First-principles data

According to WC, Ni2MoP2 (P-3m1, trigonal) has a cell volume V (5 atoms) of 64.42 Å³ and a volume per atom of 12.88 Å³.

According to r²SCAN, CoAgCu2 (P6/mmm) has a cell volume V of 191.3 Å³ and a number of formula units Z of 3.

At the HSE level, RuGe2 (C2/m, monoclinic) shows a cell volume V of 183.5 Å³ and a number of atoms in the cell of 12.

At the GGA-PBE level, K2TlRuF6 (Fm-3m) shows a cell volume V of 784.8 Å³, a number of formula units Z of 4 and a volume per atom of 19.62 Å³.

According to GGA-PBEsol, Ga3Pt3Zr2Hf (Amm2, orthorhombic) has a cell volume V (Z = 2) of 309.0 Å³.

According to r²SCAN, Sr3Mg4ON4 (R-3m) has a cell volume V (hexagonal axes) of 532.8 Å³ and a number of formula units Z of 3.

According to mBEEF, Hg3BeTe3S (Pm, monoclinic) has a cell volume V (8 atoms) of 235.1 Å³.

At the GGA-PBEsol level, NaLiS2 (P-6m2) shows a cell volume V of 304.2 Å³ and a number of atoms in the cell of 16.

At the MACE-MPA-0 (machine-learned potential) level, WZrN (P3m1, trigonal) shows a cell volume V of 41.50 Å³ and a number of formula units Z of 1.

At the r²SCAN level, TaN (P-62m, hexagonal) shows a cell volume V of 68.16 Å³, a number of atoms in the cell of 6 and a volume per atom of 11.36 Å³.

According to GGA-PBE, ZrTa2HfSi4 (Pmm2, orthorhombic) has a cell volume V of 136.8 Å³ and a number of formula units Z of 1.

According to LDA, Sc3AlGe (Pm-3m) has a cell volume V (Z = 1) of 118.8 Å³.